First-principles data

* RhNb₃P₆O₂₄ in R3, No. 146: r²SCAN C11 127 GPa, C12 18.9 GPa, C13 46.2 GPa, C33 78.3 GPa, C44 56.1 GPa, C14 -11.4 GPa
* CaTi₄Se₈ (calcium titanium selenide) in R-3m, No. 166: r²SCAN C11 105 GPa, C12 22.7 GPa, C13 18.4 GPa, C33 45.5 GPa, C44 18.7 GPa, C14 -8.4 GPa
* Co(AsF6)2 in P-1: r2SCAN+U+rVV10 C24 0.4 GPa, C25 1.2 GPa, C26 1.4 GPa, C34 -0.5 GPa, C35 -3.3 GPa, C36 3.1 GPa
* Hf₂TaAlB₈ (hafnium tantalum aluminum boride) in P6/mmm, No. 191: r²SCAN C11 603 GPa, C12 74.1 GPa, C13 109 GPa, C33 432 GPa, C44 121 GPa
* Y₅ZrAs₆ (yttrium zirconium arsenide) in C2/m, No. 12: r²SCAN C11 166 GPa, C12 42.8 GPa, C13 56.5 GPa, C22 167 GPa, C23 57.2 GPa, C33 152 GPa
* LaYInSn in Amm2: r²SCAN C44 28.8 GPa, C55 23.1 GPa, C66 60.6 GPa
* C13H14BrN3O2 in P-1: r2SCAN+rVV10 C11 33.0 GPa, C12 5.8 GPa, C13 8.4 GPa, C22 28.9 GPa, C23 11.9 GPa, C33 19.9 GPa
* Ni-Pt compound Ni₄Pt₅ in P1, No. 1: r²SCAN C11 350 GPa, C12 151 GPa, C13 164 GPa, C22 363 GPa, C23 167 GPa, C33 328 GPa